Simulation summary

Within r2SCAN+rVV10, SrSnSe2 (Cm) is found to have a unit cell volume (Z = 2) of 235.1 Å³.
TiTaW (P3m1) was studied in r²SCAN, where its unit cell volume equals 50.35 Å³ and its number of formula units Z equals 1.
ScGa2Al2N5 (R3m) was studied in SCAN, where its unit cell volume (hexagonal axes, 30 atoms) equals 347.2 Å³ and its volume per atom equals 11.57 Å³.
Nb₂LiKS₆ (R3) was studied in GGA-PBEsol, where its unit cell volume (hexagonal axes) equals 751.2 Å³ and its number of formula units Z equals 3.
AlLaTe₃ (P3m1) was studied in MACE-MPA-0+D3(BJ) (machine-learned potential), where its unit cell volume (5 atoms) equals 173.3 Å³.
Within PET-MAD-S 1.6 (machine-learned potential), Zn₂BeS₂Se (P3m1) is found to have a unit cell volume (Z = 1) of 113.1 Å³ and a volume per atom of 18.85 Å³.
Within SevenNet-l3i5+D3(BJ) (machine-learned potential), CaLaAgTe3 (P21/m) is found to have a unit cell volume of 358.4 Å³, a number of formula units Z of 2 and a volume per atom of 29.87 Å³.
Within r²SCAN, PbMgSnS3 (P3m1) is found to have a unit cell volume (6 atoms) of 137.8 Å³ and a volume per atom of 22.97 Å³.
ordered Mg₀.₅Cd₀.₂₅Zn₀.₂₅S (Pm) was studied in GGA-PBE, where its unit cell volume (8 atoms) equals 184.5 Å³.
Within GGA-PBEsol, GaInSc₂O₆ (R3) is found to have a unit cell volume (hexagonal axes) of 343.8 Å³ and a number of formula units Z of 3.
Within GGA-PBEsol, Mg3Sr (Fm-3m) is found to have a unit cell volume (Z = 4) of 440.6 Å³.
Within CHGNet 0.3.0 (machine-learned potential), TiS (P-6m2) is found to have a unit cell volume of 29.77 Å³ and a number of atoms in the cell of 2.
Within GGA-PBEsol, Al₂Hg₂AuAg₃Sc₈ (Cm) is found to have a unit cell volume of 629.7 Å³ and a number of atoms in the cell of 32.
CaCuBi (P63/mmc) was studied in r²SCAN, where its unit cell volume equals 149.0 Å³ and its number of formula units Z equals 2.
Within r²SCAN, B20 CoSi is found to have a unit cell volume of 85.00 Å³ and a number of formula units Z of 4.
Within Stillinger-Weber (force field), Hg₃CdSSe₃ (Amm2) is found to have a unit cell volume of 436.2 Å³, a number of formula units Z of 2 and a volume per atom of 27.26 Å³.
Within r2SCAN+rVV10, KAg2PSe4 (I-42m) is found to have a unit cell volume (Z = 2) of 405.3 Å³ and a volume per atom of 25.33 Å³.
Within r²SCAN, Al₂Mo₄CN (P-31m) is found to have a unit cell volume (Z = 3) of 311.8 Å³.
LaYO2 (R-3m) was studied in GGA-PBEsol, where its unit cell volume (hexagonal axes) equals 244.0 Å³, its number of atoms in the cell equals 12 and its volume per atom equals 20.33 Å³.
Within GGA-PBE, PbSr (Cmcm) is found to have a unit cell volume of 299.6 Å³ and a number of formula units Z of 4.
Hf7Ti2P (P-6m2) was studied in r²SCAN, where its unit cell volume (10 atoms) equals 206.4 Å³.
Ti₈MgCa₇Te₈O₄₈ (P312) was studied in r2SCANh, where its unit cell volume equals 902.2 Å³, its number of formula units Z equals 1 and its volume per atom equals 12.53 Å³.
Within GGA-PBE, ordered In₀.₅Ga₀.₅N (P-4m2) is found to have a unit cell volume (4 atoms) of 54.99 Å³.
chalcopyrite AgAlSe2 (I-42d) was studied in GGA-PBE, where its unit cell volume equals 407.5 Å³, its number of atoms in the cell equals 16 and its volume per atom equals 25.47 Å³.
Within MACE-MPA-0 (machine-learned potential), Eu₂GeAs₂ (Cmc2₁) is found to have a unit cell volume of 517.4 Å³ and a number of formula units Z of 4.
Within GGA-PBEsol, ordered BaMg₂PSb₀.₅As₀.₅ (I4mm) is found to have a unit cell volume (20 atoms) of 592.7 Å³.
Within r²SCAN, CuRu (P4/nmm) is found to have a unit cell volume (4 atoms) of 50.76 Å³.
Ba2BiUSe6 (P21/c) was studied in r2SCAN+rVV10, where its unit cell volume (Z = 2) equals 623.2 Å³ and its volume per atom equals 31.16 Å³.
YSi₃ (P-6m2) was studied in r2SCAN+rVV10, where its unit cell volume equals 159.6 Å³, its number of atoms in the cell equals 8 and its volume per atom equals 19.95 Å³.
NbVCN (R3m) was studied in PET-OMat-S (machine-learned potential), where its unit cell volume (hexagonal axes) equals 122.3 Å³ and its number of atoms in the cell equals 12.
Within PET-MAD-S 1.6 (machine-learned potential), WZrAg₂O₆ (R-3) is found to have a unit cell volume (hexagonal axes) of 369.7 Å³ and a number of atoms in the cell of 30.
V₆MgP₄ (P-6m2) was studied in r²SCAN, where its unit cell volume (11 atoms) equals 151.0 Å³.